DFT results

compound & symmetry & functional & remark & result \\
\hline
scheelite-type CsRuO4 & I41/a & r2SCAN meta-GGA & - & VB1–VB2 splitting in the spin channel of the VBM 0.00 eV \\
Sr2Pb2HoCu3O8 & P4/mmm, tetragonal & r2SCAN meta-GGA & - & me* 0.94 m₀ \\
TbPtP & P-6m2 & r2SCAN meta-GGA & metallic, and in good metals electrons carry most of the heat & bulk modulus divided by modulus of rigidity 2.60; longitudinal wave speed cL 4.34 km s⁻¹; S-wave velocity VS 2.19 km s⁻¹; mean sound velocity vm 2.45 km s⁻¹; θD 273 K; κL,min 0.68 W/m-K \\
Pb4SnSe3Te2 & R3m, rhombohedral & DD-r2SCANH & doubtful: the cells may differ in a second way, such as a distortion that only some of them made, so their differences needn't come from the stated change & calculated energy gap 0.79 eV \\